MPB, on r²SCAN with the gap of HSE06 run on 1T-GeS2 in P-3m1 finished: minimum pitch between two waveguides at 1550 nm = 1246 nm